ordered Sr₀.₂Ca₀.₈O (C2/m, #12), evaluated at temperature T = 300 K | r2SCAN meta-GGA | cubic anharmonic force as a percentage of the harmonic force at classical thermal displacements: 14 | four-phonon scattering as a percentage of all scattering of heat-carrying phonons: 8 | percent of lattice heat conduction due to interband phonon tunneling: 5
SrHgGeSe₄ (Ama2, #40), evaluated at temperature T = 300 K | r2SCAN+rVV10 | cubic anharmonic force as a percentage of the harmonic force at classical thermal displacements: 21 | four-phonon scattering as a percentage of all scattering of heat-carrying phonons: 24 | percent of lattice heat conduction due to interband phonon tunneling: 28
Ba2ZrTiO6 (Fm-3m), at 600 K | r2SCAN meta-GGA | cubic anharmonic force as a percentage of the harmonic force at classical thermal displacements: 19 | four-phonon scattering as a percentage of all scattering of heat-carrying phonons: 20 | percent of lattice heat conduction due to interband phonon tunneling: 27
YP₅O₁₄ (C2/c, #15), evaluated at temperature T = 600 K | r2SCAN meta-GGA | cubic anharmonic force as a percentage of the harmonic force at classical thermal displacements: 18 | four-phonon scattering as a percentage of all scattering of heat-carrying phonons: 34 | percent of lattice heat conduction due to interband phonon tunneling: 66
SrCa₂CuF₈ (P1̄, #2), evaluated at temperature T = 300 K | r2SCAN meta-GGA | cubic anharmonic force as a percentage of the harmonic force at classical thermal displacements: 20 | four-phonon scattering as a percentage of all scattering of heat-carrying phonons: 16 | percent of lattice heat conduction due to interband phonon tunneling: 30
M'-YTaO4 (P2/c), at 300 K | r2SCAN meta-GGA | cubic anharmonic force as a percentage of the harmonic force at classical thermal displacements: 14 | four-phonon scattering as a percentage of all scattering of heat-carrying phonons: 4 | percent of lattice heat conduction due to interband phonon tunneling: 5
NaCa₃RuO₆ (R3̄c, #167), evaluated at temperature T = 300 K | r2SCAN meta-GGA | cubic anharmonic force as a percentage of the harmonic force at classical thermal displacements: 16 | four-phonon scattering as a percentage of all scattering of heat-carrying phonons: 7 | percent of lattice heat conduction due to interband phonon tunneling: 11
CuBSeS (Cc, #9), evaluated at temperature T = 600 K | r2SCAN meta-GGA | cubic anharmonic force as a percentage of the harmonic force at classical thermal displacements: 22 | four-phonon scattering as a percentage of all scattering of heat-carrying phonons: 10 | percent of lattice heat conduction due to interband phonon tunneling: 6
SrCeO3 (Pnma), at 300 K | r2SCAN meta-GGA | cubic anharmonic force as a percentage of the harmonic force at classical thermal displacements: 16 | four-phonon scattering as a percentage of all scattering of heat-carrying phonons: 17 | percent of lattice heat conduction due to interband phonon tunneling: 21
Sr₃Te₂Se (Immm, #71), evaluated at temperature T = 300 K | r2SCAN+rVV10 | cubic anharmonic force as a percentage of the harmonic force at classical thermal displacements: 18 | four-phonon scattering as a percentage of all scattering of heat-carrying phonons: 15 | percent of lattice heat conduction due to interband phonon tunneling: 2
MgTe₂O₅ (Pbcn, #60), evaluated at temperature T = 600 K | r2SCAN meta-GGA | cubic anharmonic force as a percentage of the harmonic force at classical thermal displacements: 22 | four-phonon scattering as a percentage of all scattering of heat-carrying phonons: 14 | percent of lattice heat conduction due to interband phonon tunneling: 37
La2MoO6 (I41/acd), at 600 K | r2SCAN meta-GGA | cubic anharmonic force as a percentage of the harmonic force at classical thermal displacements: 20 | four-phonon scattering as a percentage of all scattering of heat-carrying phonons: 12 | percent of lattice heat conduction due to interband phonon tunneling: 33